Simulation summary

r2SCAN predicts that Ta11Fe2Se8 [Pnnm, no. 58] has an energy above hull of 12 meV/atom, a cohesive energy of 6.17 eV/atom, a states at Fermi level of 0.39 per eV per atom, an unenhanced Sommerfeld coefficient of 19.3 mJ/(mol K²), a density of 11.11 g/cm³ and a formation energy with spin-orbit coupling of -0.597 eV/atom.
r2SCAN gives AgPtPdSc [Pmmm, no. 47] an energy above hull of 33 meV/atom, a cohesive energy of 4.96 eV/atom, a states at Fermi level of 0.15 per eV per atom, an unenhanced Sommerfeld coefficient of 1.44 mJ/(mol K²), a density of 11.58 g/cm³ and a formation energy with spin-orbit coupling of -0.775 eV/atom.
r2SCAN gives Bi2ZnTi9 [P4/mmm, no. 123] an energy above hull of 57 meV/atom, a cohesive energy of 4.13 eV/atom, a states at Fermi level of 0.83 per eV per atom, an unenhanced Sommerfeld coefficient of 23.4 mJ/(mol K²), a density of 7.02 g/cm³ and a formation energy with spin-orbit coupling of -0.093 eV/atom.
In the lab, Al3Mn (phase not stated) shows a density of 3.896 g/cm³ (X-ray). r2SCAN predicts that Al3Mn [I4/mmm, no. 139] has an energy above hull of 4 meV/atom, a cohesive energy of 3.72 eV/atom, a states at Fermi level of 0.40 per eV per atom, an unenhanced Sommerfeld coefficient of 3.72 mJ/(mol K²) and a density of 3.92 g/cm³.
r2SCAN predicts that Ru6TiSi5 [Cmmm, no. 65] has an energy above hull of 19 meV/atom, a cohesive energy of 6.23 eV/atom, a states at Fermi level of 0.10 per eV per atom, an unenhanced Sommerfeld coefficient of 2.8 mJ/(mol K²) and a density of 8.71 g/cm³.
r2SCAN predicts that SrCaPd2Zn [Imm2] has an energy above hull of 8 meV/atom, a cohesive energy of 3.36 eV/atom, a states at Fermi level of 0.43 per eV per atom, an unenhanced Sommerfeld coefficient of 5.05 mJ/(mol K²) and a density of 5.96 g/cm³.
r2SCAN gives Zr2Pt9Ag [P4/mmm] an energy above hull of 8 meV/atom, a cohesive energy of 6.21 eV/atom, a states at Fermi level of 0.70 per eV per atom, an unenhanced Sommerfeld coefficient of 19.7 mJ/(mol K²), a density of 17.62 g/cm³ and a formation energy with spin-orbit coupling of -0.735 eV/atom.
r2SCAN predicts that In2CuCa [Cmcm, no. 63] has an energy above hull of 39 meV/atom, a cohesive energy of 3.10 eV/atom, a states at Fermi level of 0.28 per eV per atom, an unenhanced Sommerfeld coefficient of 2.64 mJ/(mol K²) and a density of 6.26 g/cm³.
r2SCAN+rVV10 predicts that La8IrSe4S3 [R-3m] has an energy above hull of 0.0 meV/atom, a cohesive energy of 6.01 eV/atom, a states at Fermi level of 0.51 per eV per atom, an unenhanced Sommerfeld coefficient of 19.4 mJ/(mol K²), a density of 6.57 g/cm³ and a formation energy with spin-orbit coupling of -2.162 eV/atom.
r2SCAN predicts that ZnCu3Ca4 [Pmm2, no. 25] has an energy above hull of 4 meV/atom, a cohesive energy of 2.83 eV/atom, a states at Fermi level of 0.61 per eV per atom, an unenhanced Sommerfeld coefficient of 11.60 mJ/(mol K²) and a density of 3.56 g/cm³.
r2SCAN predicts that Ce2ONSe [P3m1, no. 156] has an energy above hull of 0.0 meV/atom, a cohesive energy of 6.23 eV/atom, a states at Fermi level of 0.99 per eV per atom, an unenhanced Sommerfeld coefficient of 11.70 mJ/(mol K²) and a density of 6.74 g/cm³.
Measurements on Mn2Si (phase not stated) find a density of 6.2 g/cm³ (288 K). r2SCAN gives Mn2Si [P63/mmc] an energy above hull of 90 meV/atom, a cohesive energy of 3.97 eV/atom, a states at Fermi level of 0.34 per eV per atom, an unenhanced Sommerfeld coefficient of 2.43 mJ/(mol K²) and a density of 6.05 g/cm³.